Calculated properties

According to r²SCAN+U, rhombohedral Rb4NiPd3F12 (space group R-3m) has a conventional cell volume (hexagonal axes, Z = 3) of 915.0 Å³.
According to PBE+D3(BJ), beta-ReCl4 has a unit cell volume (Z = 4) of 480.6 Å³.
At the PBE level, rhombohedral K6IrCrF12 (space group R-3m) shows a cell volume (hexagonal axes, Z = 3) of 1075 Å³ and a volume per atom of 17.92 Å³.
According to PET-OMAD-S (machine-learned potential), PtPdCuGa (space group P4mm) has a cell volume (Z = 1) of 54.71 Å³.